Simulation summary

r2SCAN meta-GGA predicts that YbCoGe2 in Cmcm, no. 63 has a plasma frequency of 3.99 eV, a rms Fermi velocity of 3.54 ×10⁵ m/s, a resistivity times mean free path of 11.7 ×10⁻¹⁶ Ω m², a lowest plasma frequency of 3.07 eV, a highest plasma frequency of 4.69 eV and a resistivity times mean free path along best axis of 8.46 ×10⁻¹⁶ Ω m².

r2SCAN meta-GGA gives Mg4Ag4Ga3 in C2/m a plasma frequency of 5.56 eV, a rms Fermi velocity of 9.28 ×10⁵ m/s, a resistivity times mean free path of 15.4 ×10⁻¹⁶ Ω m², a lowest plasma frequency of 4.38 eV, a highest plasma frequency of 6.30 eV and a resistivity times mean free path along best axis of 12.5 ×10⁻¹⁶ Ω m².

r2SCAN meta-GGA predicts that V5W4Pd in P4/mmm has a plasma frequency of 4.58 eV, a rms Fermi velocity of 3.91 ×10⁵ m/s, a resistivity times mean free path of 10.8 ×10⁻¹⁶ Ω m², a lowest plasma frequency of 3.46 eV, a highest plasma frequency of 5.04 eV and a resistivity times mean free path along best axis of 8.80 ×10⁻¹⁶ Ω m².

r2SCAN meta-GGA predicts that Sr2CaAl9 in R-3m has a plasma frequency of 4.07 eV, a rms Fermi velocity of 5.92 ×10⁵ m/s, a resistivity times mean free path of 19.0 ×10⁻¹⁶ Ω m², a lowest plasma frequency of 3.81 eV, a highest plasma frequency of 4.20 eV and a resistivity times mean free path along best axis of 18.2 ×10⁻¹⁶ Ω m².

r2SCAN meta-GGA gives Ta4Al5 in I4/mmm, no. 139 a plasma frequency of 4.01 eV, a rms Fermi velocity of 5.36 ×10⁵ m/s, a resistivity times mean free path of 17.5 ×10⁻¹⁶ Ω m², a lowest plasma frequency of 3.46 eV, a highest plasma frequency of 4.94 eV and a resistivity times mean free path along best axis of 12.2 ×10⁻¹⁶ Ω m².

r2SCAN meta-GGA predicts that Mn2Co2GaGe in Pmc21 has a plasma frequency of 4.01 eV, a rms Fermi velocity of 4.11 ×10⁵ m/s, a resistivity times mean free path of 14.3 ×10⁻¹⁶ Ω m², a lowest plasma frequency of 3.74 eV, a highest plasma frequency of 4.30 eV and a resistivity times mean free path along best axis of 10.6 ×10⁻¹⁶ Ω m².

r2SCAN meta-GGA predicts that Ba2Mg3In4Al in P-4m2, no. 115 has a plasma frequency of 4.11 eV, a rms Fermi velocity of 6.97 ×10⁵ m/s, a resistivity times mean free path of 21.7 ×10⁻¹⁶ Ω m², a lowest plasma frequency of 2.41 eV, a highest plasma frequency of 4.74 eV and a resistivity times mean free path along best axis of 16.8 ×10⁻¹⁶ Ω m².

r2SCAN meta-GGA predicts that YCo2Al3 in Imma, no. 74 has a plasma frequency of 4.16 eV, a rms Fermi velocity of 4.68 ×10⁵ m/s, a resistivity times mean free path of 15.7 ×10⁻¹⁶ Ω m², a lowest plasma frequency of 3.91 eV, a highest plasma frequency of 4.49 eV and a resistivity times mean free path along best axis of 12.9 ×10⁻¹⁶ Ω m².

r2SCAN meta-GGA predicts that HfTiAs in I4/mmm has a plasma frequency of 3.75 eV, a rms Fermi velocity of 4.63 ×10⁵ m/s, a resistivity times mean free path of 16.8 ×10⁻¹⁶ Ω m², a lowest plasma frequency of 2.13 eV, a highest plasma frequency of 4.34 eV and a resistivity times mean free path along best axis of 12.7 ×10⁻¹⁶ Ω m².

r2SCAN meta-GGA gives Sc8Si3Te4Se in R-3m, no. 166 a plasma frequency of 3.11 eV, a rms Fermi velocity of 5.08 ×10⁵ m/s, a resistivity times mean free path of 26.8 ×10⁻¹⁶ Ω m², a lowest plasma frequency of 2.61 eV, a highest plasma frequency of 3.33 eV and a resistivity times mean free path along best axis of 24.0 ×10⁻¹⁶ Ω m².

r2SCAN meta-GGA predicts that cubic Laves phase HfNi2 has a plasma frequency of 3.11 eV, a rms Fermi velocity of 2.96 ×10⁵ m/s and a resistivity times mean free path of 15.7 ×10⁻¹⁶ Ω m².

r2SCAN meta-GGA gives RuNb4S8 in P63/mmc, no. 194 a plasma frequency of 1.63 eV, a rms Fermi velocity of 2.65 ×10⁵ m/s, a resistivity times mean free path of 50.7 ×10⁻¹⁶ Ω m², a lowest plasma frequency of 1.46 eV, a highest plasma frequency of 1.92 eV and a resistivity times mean free path along best axis of 40.2 ×10⁻¹⁶ Ω m².